First-principles data

Task: estimate the hybrid DFT (HSE06) result for substitutional aluminum on the germanium site (site 2 of 3) in ordered Sn0.25Ge0.75Te in Pm (1 out of 12).
Answer: calculated gap between filled and empty levels 0.000 eV

Task: estimate the HISS result for neutral fluorine at an interstitial site in Cu2SrB2O6 in I4/mcm (calculated in a cell of 44 atoms) (remark: not the ground state).
Answer: calculated gap between filled and empty levels 0.663 eV, net spin moment of the cell 7 μB and largest spin moment on one atom 0.804 μB

Task: estimate the Hartree-Fock result for In substituting for Pt in Ca7CuPt2O12 in C2 (1 in 4).
Answer: calculated gap between filled and empty levels 10.08 eV

Q: What does DD-r2SCANH give for substitutional antimony on the sulfur site (next to 2 Ba, 3 K and 1 Th) in ThBaK2S4 in P2/m (1 out of 16)?
A: The calculated gap between filled and empty levels is 1.957 eV, the net spin moment of the cell is 1 μB and the largest spin moment on one atom is 0.518 μB.

Task: estimate the DFT-PBEsol result for chalcopyrite CdSiSb2.
Answer: calculated gap between filled and empty levels 0.165 eV

Q: What does N12-SX give for NiCoLa2O6 in R-3?
A: The calculated gap between filled and empty levels is 0.000 eV and the largest spin moment on one atom is 1.046 μB.

Q: What does hybrid DFT (HSE06) give for Ir substituting for Pb in pyrite-type PbO2 in Pa-3 (1 in 8) (remark: doubtful: the moment doesn't fit the electron count, so bands are partly filled on this k-mesh)?
A: The calculated gap between filled and empty levels is 0.000 eV, the net spin moment of the cell is 1.25 μB and the largest spin moment on one atom is 0.783 μB.

Q: What does PBEsol+D3(BJ) give for a neutral phosphorus vacancy defect (next to 3 Ga and 1 In) in Ga3In2P2Sb3 in Cm (calculated in a cell of 30 atoms)?
A: The calculated gap between filled and empty levels is 0.000 eV.

Task: estimate the PBEsol+D3 result for GaIn7P3As5 in P1.
Answer: calculated gap between filled and empty levels 0.054 eV

Task: estimate the DD-RSH-CAM result for a neutral P vacancy in TaPO5 in P4/nmm (28-atom cell).
Answer: calculated gap between filled and empty levels 2.462 eV and net spin moment of the cell 5 μB

Task: estimate the WC result for substitutional cobalt on the gold site (site 2 of 2) in cesium tetrafluoroaurate (CsAuF4) in C2/m (1 out of 4).
Answer: calculated gap between filled and empty levels 0.313 eV

Q: What does hybrid DFT (HSE06) give for substitutional zinc on the aluminum site (site 2 of 5) in Al5GaAs4Sb2 in P3m1 (1 out of 20)?
A: The calculated gap between filled and empty levels is 0.000 eV.

Task: estimate the rVV10 result for Se substituting for Cl in N5S5Cl in C2/c (1 in 4).
Answer: calculated gap between filled and empty levels 0.191 eV

Task: estimate the r2SCAN+rVV10 result for TiMn2S6 in P-3m1.
Answer: calculated gap between filled and empty levels 0.159 eV

Q: What does r2SCAN+D3(BJ) give for Bi substituting for S (site 6 of 6) in TiSnS3Se in P3m1 (5.56% Bi)?
A: The calculated gap between filled and empty levels is 0.000 eV.